Q: What does rev-vdW-DF2 give for ReTa5 (No. 123)?
A: The electronic density of states near the Fermi level (within about 0.2 eV) is 0.843 states/eV per atom.

Q: What does DFT-r2SCAN give for PdY6Si2 (No. 189)?
A: The elastic constant C11 is 103 GPa, the elastic constant C12 is 51.3 GPa, the elastic constant C13 is 50.7 GPa, the elastic constant C33 is 95.0 GPa and the elastic constant C44 is 44.1 GPa.

Q: What does DFT-r2SCAN give for Ir2OsLi (No. 44)?
A: The magnetic moment per atom is 0.00 μ_B/atom.

Q: What does optB86b-vdW give for VMoO5 (P4/n) (remark: in its own antiferromagnetic order)?
A: The magnetic moment per atom is 0.00 μ_B/atom.

Q: What does r2SCAN+rVV10 give for V6C5(10-12)/BeS(110)?
A: The minimum atom–atom distance between film and substrate is 1.83 Å and the interface dipole (ID) is -1.02 eV.

Task: estimate the DFT-r2SCAN result for Ga3Cs2 (No. 139).
Answer: Cs 5p PDOS per atom integrated over occupied states 5.9, normalized first moment of the occupied Cs 5p projected density of states about the VBM -10.78 eV, Ga 4s PDOS per atom integrated over occupied states 1.2, normalized first moment of the occupied Ga 4s projected density of states about the VBM -5.95 eV, Ga 4p PDOS per atom integrated over occupied states 2.3 and normalized first moment of the occupied Ga 4p projected density of states about the VBM -2.70 eV

Task: estimate the MACE-MPA-0 (machine-learned potential) result for a neutral vacancy on the vanadium sublattice (site 1 of 2) in V2CGe (No. 160) (28-atom cell, from the pure elements).
Answer: E_f 3.32 eV

Q: What does DFT-HSE06 give for a MgAg2SiS4(112) slab (No. 82) (outermost layer S, subsurface 2 S, from the bulk band edges)?
A: The E_vac − E_VBM is 7.02 eV.

Q: What does r2SCAN+U, with HSE06's ε∞ give for langasite-type Fe3Ba3SbSi2O14?
A: The highest Γ-point phonon frequency including LO–TO splitting is 1011 cm^-1 and the largest principal refractive index is 1.88.

Task: estimate the r2SCAN+SOC result for an antimony atom occupying a lead lattice site in Pb2Na2S3 (No. 2) (1 in 10) (remark: doubtful: it includes the strain energy of another functional's geometry).
Answer: substitution energy E_sub 1.24 eV

Q: What does r2SCAN+rVV10 give for Pm-3m YZn(111) on P-3m1 Sb2Te(0001)?
A: The work of separation W_sep is 2.59 J/m2, the minimum atom–atom distance between film and substrate is 2.61 Å and the ΔΦ (YZn relative to Sb2Te) is -1.88 eV.

Task: estimate the r2SCAN shifted to the HSE06 gap result for BaPoB2O6 (No. 148).
Answer: photon energy at which the direct absorption coefficient reaches 1 μm⁻¹ 4.72 eV, calculated absorption onset relative to the band gap 0.00 eV, photon energy at which the direct absorption coefficient reaches 10 μm⁻¹ 4.93 eV, absorption coefficient at 589 nm from direct transitions 0.00 per μm and ideal PCE at 0.5 μm absorber thickness (direct transitions only) 0.0 %

Task: estimate the r2SCAN+rVV10 result for NpCaK2Se4 (No. 10).
Answer: conduction-band effective mass 5.60 m_e

Q: What does r2SCAN+rVV10 give for C10H7NS (No. 2)?
A: The conduction-band effective mass is 4.40 m_e.

Measurements on Tl2SnAs2S6 (P-3) find a density of 5.24 g/cm³ (erniggliite, X-ray density).
Task: estimate the r2SCAN+rVV10 result for Tl2SnAs2S6 (P-3).
Answer: theoretical density 5.22 g/cm³, energy relative to competing phases -18 meV atom⁻¹ and cohesive energy 3.36 eV atom⁻¹

Task: estimate the DFT-r2SCAN result for Al3Ga2As4Sb (No. 160).
Answer: volume 24.1 Å^3/atom